PtTeCl₂ (#2) was studied in DFT-HSE06, where its theoretical band gap E_g equals 1.83 eV. Within GW (G₀W₀@r²SCAN), MgSiAsP (#24) is found to have a theoretical band gap E_g of 2.24 eV.